Simulation summary

## CsAlF4 [P-62m]
r2SCAN meta-GGA results
remark: signs depend on the cell's orientation
SHG tensor component d11: 0.24 pm/V